{"formula": "trigonal Al2 C1", "sg": "P-3m1", "xc": "r²SCAN", "colour CIELAB (L*)": 70, "colour CIELAB (a*)": 0.00, "colour CIELAB (b*)": -2, "colour CIELAB (C*)": 2}
{"formula": "tetragonal Ag1 Cu2 Sb1 Te4", "sg": "I-42m", "xc": "r2SCAN+rVV10", "colour CIELAB (L*)": 70, "colour CIELAB (a*)": -2, "colour CIELAB (b*)": 7, "colour CIELAB (C*)": 7}
{"formula": "tetragonal B1 Ir2 Sr1 Zn2", "sg": "P4/mmm", "xc": "r²SCAN", "colour CIELAB (L*)": 67, "colour CIELAB (a*)": 7, "colour CIELAB (b*)": -5, "colour CIELAB (C*)": 9}
{"formula": "Sc3Au4In", "sg": "P4/mmm", "xc": "r²SCAN", "colour CIELAB (L*)": 72, "colour CIELAB (a*)": 4, "colour CIELAB (b*)": 4, "colour CIELAB (C*)": 5}
{"formula": "monoclinic Ag1 Ba2 Ge1 Pd6", "sg": "C2/m", "xc": "r²SCAN", "colour CIELAB (L*)": 77, "colour CIELAB (a*)": 0.00, "colour CIELAB (b*)": 0.00, "colour CIELAB (C*)": 0.00}
{"formula": "monoclinic Cu2 Pd8 Zr1", "sg": "C2/m", "xc": "r²SCAN", "colour CIELAB (L*)": 83, "colour CIELAB (a*)": 1, "colour CIELAB (b*)": 4, "colour CIELAB (C*)": 4}
{"formula": "orthorhombic Co1 Ni1 Pd4", "sg": "Cmmm", "xc": "r²SCAN", "colour CIELAB (L*)": 86, "colour CIELAB (a*)": -1, "colour CIELAB (b*)": 4, "colour CIELAB (C*)": 4}
{"formula": "rhombohedral Au1 P1 Sn2", "sg": "R-3m", "xc": "r²SCAN", "colour CIELAB (L*)": 89, "colour CIELAB (a*)": 2, "colour CIELAB (b*)": -1, "colour CIELAB (C*)": 2}
{"formula": "tetragonal Mn1 Ru1 Ta6", "sg": "I4/mmm", "xc": "r²SCAN", "colour CIELAB (L*)": 79, "colour CIELAB (a*)": 1, "colour CIELAB (b*)": 1, "colour CIELAB (C*)": 2}
{"formula": "orthorhombic Pt2 Si3 Ti3", "sg": "Cmcm", "xc": "r²SCAN", "colour CIELAB (L*)": 76, "colour CIELAB (a*)": 2, "colour CIELAB (b*)": 2, "colour CIELAB (C*)": 3}
{"formula": "rhombohedral Ga3 Mg1 Rh4", "sg": "R-3m", "xc": "r²SCAN", "colour CIELAB (L*)": 75, "colour CIELAB (a*)": 0.00, "colour CIELAB (b*)": 1, "colour CIELAB (C*)": 1}
{"formula": "cubic Al5 S8 Zn1", "sg": "F-43m", "xc": "r²SCAN", "colour CIELAB (L*)": 42, "colour CIELAB (a*)": -5, "colour CIELAB (b*)": -10, "colour CIELAB (C*)": 11}